Computed values

Calculations on Zn3SnSeTe3 in P4/mmm with LDA yield a D(E) averaged from about 0.2 eV below to about 0.2 eV above EF of 0.244 states/eV per atom. Calculations on intermetallic Zn4In2Ga5 in C2/m with r²SCAN yield an EFG tensor eigenvalue Vzz for Zn of 2.35 ×10²¹ V/m², an EFG asymmetry (Zn) of 0.56, an unsigned quadrupole coupling constant (QCC) of Zn of 6.94 MHz, a highest Zn NQR frequency of 1.98 MHz, an EFG tensor eigenvalue Vzz for In of -2.11 ×10²¹ V/m² and an EFG asymmetry (In) of 0.61.